First-principles data

anti-K2NiF4-type Sr₄Sb₂O by SCAN -> unit cell volume (14 atoms) 428.9 Å³